Simulation summary

formula & space group & method & remark & result \\
\hline
CuW₄ & I4/mmm & EAM (force field) & doubtful: it relaxed to a cell whose proportions differ from the given one's by over 8% & volume of the conventional unit cell (Z = 2) 153.6 Å³; volume per atom 15.36 Å³ \\
Ir₃ZrB₄ & P6₃/m & r2SCAN & - & volume of the conventional unit cell 175.8 Å³; number of atoms in the cell 16 \\